TiSSe (space group No. 31) | rev-vdW-DF2 (remark: doubtful: it includes the strain energy of another functional's geometry) | ΔHf -1.3 eV/atom
Ho2OsGe2 (space group No. 12) | r²SCAN | plasma frequency 1.83 eV | RMS Fermi velocity 2.31 ×10⁵ m/s | ρ·λ 39.8 ×10⁻¹⁶ Ω m² | minimum plasma frequency 1.67 eV | plasma frequency along the direction where it is highest 1.97 eV | product of resistivity and electron mean free path along the most favourable axis 36.2 ×10⁻¹⁶ Ω m²
Ti3VSe6 (space group No. 148) | r²SCAN | bulk elastic modulus 57 GPa
Pd3PtIn2 (space group No. 65) | r²SCAN | 4d orbital population per Pd atom (occupied states) 9.3 | normalized first moment of the occupied Pd 4d projected density of states about EF -2.96 eV | 5d orbital population per Pt atom (occupied states) 9.1 | normalized first moment of the occupied Pt 5d projected density of states about EF -2.78 eV | 5s orbital population per In atom (occupied states) 1.1 | normalized first moment of the occupied In 5s projected density of states about EF -6.40 eV
SrAu2As4 (0 0 1) surface (space group No. 70) | r²SCAN | surface energy γ 0.4 J/m2
MoS2 (space group P63/mmc), F on S's site | r2SCAN+rVV10 with HSE06 band edges (remark: The perfect crystal gains by a distortion that a defect or a carrier set off in another calculation, so it is probably unstable at 0 K, and these numbers are for the undistorted form) | transition level ε(+/0) measured from the VBM 0.76 eV | transition level ε(+/0) measured down from the CBM 0.99 eV | transition level ε(0/-) measured from the VBM 1.74 eV | transition level ε(0/-) measured down from the CBM 0.00 eV
Mn3TiSe6 (space group No. 146) | r²SCAN | μ_0M_s 0.71 T | P(EF) 100 %
Sr3La(CN2)2F5 (space group No. 8) | r²SCAN (remark: signs depend on the cell's orientation) | ionic contribution to the Pockels coefficient r31 -4.46 pm/V | ionic contribution to the Pockels coefficient r42 -1.34 pm/V | ionic contribution to the Pockels coefficient r62 2.54 pm/V | ionic contribution to the Pockels coefficient r51 -1.12 pm/V | ionic contribution to the Pockels coefficient r23 -0.73 pm/V | ionic contribution to the Pockels coefficient r21 1.73 pm/V
Ti2Fe2Rh2InAl (space group No. 115) | r²SCAN | product of resistivity and electron mean free path along the least favourable axis 25.8 ×10⁻¹⁶ Ω m²
MgSbSe2Br (space group C2/m) | r2SCAN+rVV10 | energy above the hull (EAH) 0.0 meV atom⁻¹ | cohesive energy per atom 3.25 eV/atom | calculated density 4.93 g/cm^3 | SOC-corrected formation energy -0.948 eV/atom
InAsTe3 (space group No. 36) | HSE06 | computed smallest valence-to-conduction band separation at the same k-point 1.09 eV
Ca3MgTe4 (0 0 1) surface (space group No. 123), CaTe termination above CaTe and CaTe, from the bulk band edges | r2SCAN+rVV10 | surface IP 4.6 eV